Crystal & Symmetry & Functional & Result \\
\hline
ordered HgSe$_{0.75}$Te$_{0.25}$ & Cm, No. 8 & GGA-PBEsol & volume of the conventional unit cell 468.8 Å³; number of atoms in the cell 16 \\
MnCo$_{5}$Al$_{4}$ & P4/mmm, No. 123 & r²SCAN & volume of the conventional unit cell 114.3 Å³; number of atoms in the cell 10 \\
ScBi3Se2Te4 & Pm & SevenNet-0+D3(BJ) (machine-learned potential) & volume of the conventional unit cell 304.9 Å³; number of atoms in the cell 10 \\
Zr$_{3}$CN & R-3, No. 148 & HSE & volume of the conventional unit cell (hexagonal axes, 30 atoms) 443.0 Å³; volume per atom 14.77 Å³ \\